First-principles data

[LAK] Sn₃Y₅ in P6₃/mcm: conventional cell volume (16 atoms) = 474.9 Å³
[OFR2] Zr₃Hf₅Ti in P-62m: conventional cell volume (9 atoms) = 191.3 Å³, volume per atom = 21.25 Å³
[r²SCAN] Pd₃NiTi₂ZrAs₄ in Pm: conventional cell volume = 185.0 Å³, number of formula units Z = 1, volume per atom = 16.82 Å³
[LDA] MgHfCu4 in F-43m: conventional cell volume (Z = 4) = 321.2 Å³, volume per atom = 13.38 Å³
[PBEsol] SnPd₂SrP in I4mm: conventional cell volume (10 atoms) = 200.6 Å³
[PET-OMat-S (machine-learned potential)] InLa₂CaN in P4/mmm: conventional cell volume = 131.4 Å³, number of formula units Z = 1, volume per atom = 26.28 Å³
[MACE-MPA-0 (machine-learned potential)] dolomite-type BaB₂TiO₆: conventional cell volume (hexagonal axes, 30 atoms) = 372.9 Å³
[SevenNet-l3i5 (machine-learned potential)] SnCu₄SiO₈ in F-43m: conventional cell volume = 600.6 Å³, number of atoms in the cell = 56
[TPSS] GeH in P42/mmc: conventional cell volume = 48.34 Å³, number of formula units Z = 2
[PBEsol] BaS₃ in P-42₁m: conventional cell volume = 192.1 Å³, number of formula units Z = 2, volume per atom = 24.01 Å³
[LDA+SOC] Rh in P6₃/mmc: conventional cell volume (4 atoms) = 53.02 Å³
[r2SCAN+U] ZnCuO₂ in Pnnm: conventional cell volume (16 atoms) = 182.6 Å³
[HSE06] SnMn₃C in Cmcm (remark: doubtful: it relaxed to a cell whose proportions differ from the given one's by over 8%): conventional cell volume = 322.3 Å³, number of atoms in the cell = 20
[SevenNet-l3i5+D3(BJ) (machine-learned potential)] Cu2TlBSe4 in I-4: conventional cell volume (Z = 2) = 335.1 Å³
[r2SCAN+U+rVV10] NbMnBr₆ in R3: conventional cell volume (hexagonal axes) = 697.7 Å³, number of formula units Z = 3, volume per atom = 29.07 Å³
[r²SCAN] Al₃WTi₂Sc₂ in I-4m2: conventional cell volume (Z = 2) = 277.9 Å³, volume per atom = 17.37 Å³
[rigid-ion Morse (force field)] SnTiSr₂O₆ in P4mm (remark: doubtful): conventional cell volume = 127.5 Å³, number of atoms in the cell = 10, volume per atom = 12.75 Å³
[PBE] V₃HfSi₄ in Pmm2: conventional cell volume (Z = 1) = 115.6 Å³
[PET-MAD-S 1.6 (machine-learned potential)] SnGe in P6₃/mmc: conventional cell volume = 98.17 Å³, number of formula units Z = 2, volume per atom = 24.54 Å³
[r²SCAN] Ir₂BaBP in P4/nmm: conventional cell volume (10 atoms) = 186.9 Å³
[SCAN] Zn₂CuMg in I4/mmm: conventional cell volume (8 atoms) = 112.3 Å³, volume per atom = 14.04 Å³
[GFN1-xTB (tight binding)] Ge₃Sn₄Si in I-42m: conventional cell volume = 449.6 Å³, number of formula units Z = 2
[SevenNet-0+D3(BJ) (machine-learned potential)] BaNiO3-type TiBaS₃: conventional cell volume = 223.0 Å³, number of formula units Z = 2
[r²SCAN] Sn₃In₃Pt₁₀ in R3m: conventional cell volume (hexagonal axes) = 926.4 Å³, number of atoms in the cell = 48
[PBEsol] Ti3Pb in Pm-3m: conventional cell volume = 71.61 Å³, number of atoms in the cell = 4
[LDA] HSbS₂ in C2/m: conventional cell volume (16 atoms) = 306.8 Å³
[PBE] NbTiGe₂Si₂ in C2: conventional cell volume (Z = 2) = 184.3 Å³, volume per atom = 15.36 Å³
[PET-MAD-S 1.6+D3(BJ) (machine-learned potential)] Al₂TeSe in R3m: conventional cell volume (hexagonal axes) = 337.5 Å³, number of formula units Z = 3, volume per atom = 28.12 Å³
[PET-OMat-S (machine-learned potential)] In₃LiAs₂Te₂ in P-4m2: conventional cell volume (8 atoms) = 253.4 Å³, volume per atom = 31.67 Å³
[r²SCAN] MnCoZn₄Ge₃Te₉ in Cm: conventional cell volume (Z = 2) = 1029 Å³, volume per atom = 28.57 Å³
[MACE-MPA-0 (machine-learned potential)] MoV₂O₆ in P-31m: conventional cell volume (Z = 1) = 98.36 Å³
[PBEsol] CaF₂ in Fm-3m: conventional cell volume = 159.3 Å³, number of atoms in the cell = 12